DFT results

Task: estimate the r2SCAN+U result for MnPdAsO6 (C2/c) (at 300 K).
Answer: median group speed of heat-carrying modes in the direction of best heat conduction 3.2 km s⁻¹ and median τ of heat-carrying phonons along the κ_max direction 8.8 ps

Q: What does DFT (r2SCAN) give for hexagonal PtBaO3 (P63mc, #186) (absolute temperature 600 K)?
A: The median group speed of heat-carrying modes in the direction of best heat conduction is 4.8 km s⁻¹ and the median τ of heat-carrying phonons along the κ_max direction is 2.1 ps.

Task: estimate the r2SCAN+rVV10 result for InS (R-3m) (at 600 K).
Answer: κ-weighted median phonon group velocity for transport along the least conductive direction 1.1 km s⁻¹ and median lifetime of heat-carrying phonons along the direction of lowest thermal conductivity 42 ps

Q: What does DFT (r2SCAN) give for monoclinic CrP2O8 (C2/c, #15) (absolute temperature 600 K)?
A: The median group speed of heat-carrying modes in the direction of best heat conduction is 3.0 km s⁻¹ and the median τ of heat-carrying phonons along the κ_max direction is 2.1 ps.

Task: estimate the DFT (r2SCAN) result for rhombohedral TmNaS2 (R-3m, #166) (absolute temperature 300 K).
Answer: median group speed of heat-carrying modes in the direction of best heat conduction 1.6 km s⁻¹ and median τ of heat-carrying phonons along the κ_max direction 9.0 ps

Q: What does DFT (r2SCAN) give for La2Mn2O3Se2 (I4/mmm) (at 300 K)?
A: The κ-weighted median phonon group velocity for transport along the least conductive direction is 1.4 km s⁻¹ and the median lifetime of heat-carrying phonons along the direction of lowest thermal conductivity is 6.8 ps.

Q: What does DFT (r2SCAN) give for K2B2S7 (C2/c) (at 300 K)?
A: The κ-weighted median phonon group velocity for transport along the least conductive direction is 1.4 km s⁻¹ and the median lifetime of heat-carrying phonons along the direction of lowest thermal conductivity is 8.8 ps.

Task: estimate the DFT (r2SCAN) result for trigonal PtZnTeO6 (P-31c, #163) (absolute temperature 300 K).
Answer: κ-weighted median phonon group velocity for transport along the least conductive direction 1.7 km s⁻¹ and median lifetime of heat-carrying phonons along the direction of lowest thermal conductivity 13 ps

Q: What does r2SCAN+U give for LiVO2 (C2/m) (at 300 K)?
A: The median group speed of heat-carrying modes in the direction of best heat conduction is 3.3 km s⁻¹ and the median τ of heat-carrying phonons along the κ_max direction is 2.4 ps.

Task: estimate the r2SCAN+U result for tetragonal Co4BaSb2O12 (I4/m, #87) (absolute temperature 600 K).
Answer: κ-weighted median phonon group velocity for transport along the least conductive direction 2.4 km s⁻¹ and median lifetime of heat-carrying phonons along the direction of lowest thermal conductivity 9.3 ps

Task: estimate the r2SCAN+rVV10 result for monoclinic Al2Te5 (C2/m, #12) (absolute temperature 300 K).
Answer: median group speed of heat-carrying modes in the direction of best heat conduction 1.4 km s⁻¹ and median τ of heat-carrying phonons along the κ_max direction 14 ps

Q: What does DFT (r2SCAN) give for triclinic AuCe2P2O (P-1, #2) (absolute temperature 300 K)?
A: The median group speed of heat-carrying modes in the direction of best heat conduction is 1.5 km s⁻¹ and the median τ of heat-carrying phonons along the κ_max direction is 17 ps.

Q: What does r2SCAN+rVV10 give for monoclinic ScPSe4 (C2/m, #12) (absolute temperature 300 K)?
A: The median group speed of heat-carrying modes in the direction of best heat conduction is 1.3 km s⁻¹ and the median τ of heat-carrying phonons along the κ_max direction is 9.3 ps.

Q: What does DFT (r2SCAN) give for orthorhombic Al2CaS4 (Fddd, #70) (absolute temperature 600 K)?
A: The κ-weighted median phonon group velocity for transport along the least conductive direction is 2.4 km s⁻¹ and the median lifetime of heat-carrying phonons along the direction of lowest thermal conductivity is 3.4 ps.

Q: What does DFT (r2SCAN) give for La3CuO2S3 (Pnma) (at 300 K)?
A: The median group speed of heat-carrying modes in the direction of best heat conduction is 1.6 km s⁻¹ and the median τ of heat-carrying phonons along the κ_max direction is 8.4 ps.

Task: estimate the r2SCAN+rVV10 result for xilingolite (Bi2Pb3S6) (absolute temperature 300 K).
Answer: κ-weighted median phonon group velocity for transport along the least conductive direction 0.78 km s⁻¹ and median lifetime of heat-carrying phonons along the direction of lowest thermal conductivity 9.4 ps

Q: What does r2SCAN+rVV10 give for tetragonal MgCsSb (P4/nmm, #129) (absolute temperature 300 K)?
A: The median group speed of heat-carrying modes in the direction of best heat conduction is 1.3 km s⁻¹ and the median τ of heat-carrying phonons along the κ_max direction is 14 ps.

Q: What does DFT (r2SCAN) give for rhombohedral LuRbO2 (R-3m, #166) (absolute temperature 300 K)?
A: The κ-weighted median phonon group velocity for transport along the least conductive direction is 1.6 km s⁻¹ and the median lifetime of heat-carrying phonons along the direction of lowest thermal conductivity is 12 ps.

Task: estimate the DFT (r2SCAN) result for trigonal Nb2C (P-3m1, #164) (absolute temperature 300 K).
Answer: κ-weighted median phonon group velocity for transport along the least conductive direction 1.9 km s⁻¹ and median lifetime of heat-carrying phonons along the direction of lowest thermal conductivity 47 ps

Task: estimate the r2SCAN+U result for orthorhombic MnSiO3 (Pbcn, #60) (absolute temperature 600 K).
Answer: median group speed of heat-carrying modes in the direction of best heat conduction 2.3 km s⁻¹ and median τ of heat-carrying phonons along the κ_max direction 0.30 ps

Q: What does DFT (r2SCAN) give for Ga4SnO8 (C2/m) (at 300 K)?
A: The κ-weighted median phonon group velocity for transport along the least conductive direction is 2.5 km s⁻¹ and the median lifetime of heat-carrying phonons along the direction of lowest thermal conductivity is 22 ps.

Task: estimate the r2SCAN+rVV10 result for hexagonal ordered InSe0.75S0.25 (P63mc, #186) (absolute temperature 600 K).
Answer: κ-weighted median phonon group velocity for transport along the least conductive direction 1.2 km s⁻¹ and median lifetime of heat-carrying phonons along the direction of lowest thermal conductivity 39 ps

Task: estimate the DFT (r2SCAN) result for monoclinic CsSiP2O7F (P21, #4) (absolute temperature 600 K).
Answer: κ-weighted median phonon group velocity for transport along the least conductive direction 1.6 km s⁻¹ and median lifetime of heat-carrying phonons along the direction of lowest thermal conductivity 4.9 ps

Q: What does r2SCAN+U give for monoclinic Pd2NiAgO6 (C2/m, #12) (absolute temperature 600 K)?
A: The κ-weighted median phonon group velocity for transport along the least conductive direction is 1.6 km s⁻¹ and the median lifetime of heat-carrying phonons along the direction of lowest thermal conductivity is 3.7 ps.